r2SCAN run on Ti-Rh-Ga compound Ti₂Rh₅Ga in Pbam finished: formation energy per atom = -0.84 eV/atom
r2SCAN run on In₄B₆O₁₅ in R3 finished: formation energy per atom = -2.24 eV/atom
r²SCAN+rVV10 run on P2S5 in C2/c finished: formation energy per atom = -0.17 eV/atom [experiment: P4S10 (P-1): formation enthalpy = -308.9 kJ/mol, or -0.2287 eV/atom (298 K)]
LDA run on Pt-Cu-Al compound PtCu₅Al in R3m (remark: doubtful: it includes the strain energy of another functional's geometry) finished: formation energy per atom = -0.03 eV/atom
PBEsol run on potassium europium bismuth sulfide K₃EuBi₂S₆ in C2/m finished: formation energy per atom = -1.11 eV/atom
r²SCAN+rVV10 run on antiperovskite Sc₃InC in Pm3̄m finished: formation energy per atom = -0.83 eV/atom
LDA run on LiAgRuH6 in P-6m2 (remark: doubtful: it includes the strain energy of another functional's geometry) finished: formation energy per atom = 0.09 eV/atom
r2SCAN run on Li-Mg-Pd-Al compound LiMgPd₂Al₂ in P3̄m1 finished: formation energy per atom = -0.70 eV/atom
r2SCAN run on Zr2Ni2IrPtAl2 in P-4m2 finished: formation energy per atom = -0.82 eV/atom
PBEsol run on scandium silver sulfide ScAgS₂ in P3m1 finished: formation energy per atom = -1.26 eV/atom
r²SCAN+rVV10 run on C₁₁H₁₀N₂O₂ in Cc finished: formation energy per atom = -0.12 eV/atom
r2SCAN run on yttrium copper germanide Y₂CuGe₂ in C2/m finished: formation energy per atom = -0.80 eV/atom
r²SCAN+rVV10 run on Ag₃PuI₂Cl₆ in C2/m finished: formation energy per atom = -1.12 eV/atom
r²SCAN+rVV10 run on C₂₈H₂₀N₂O₄ in P1̄ finished: formation energy per atom = -0.09 eV/atom
r2SCAN run on strontium zinc fluoride Sr₂ZnF₆ in P2₁/c finished: formation energy per atom = -3.64 eV/atom
r2SCAN run on V-Mn-Fe compound V₃MnFe in C2/m finished: formation energy per atom = -0.03 eV/atom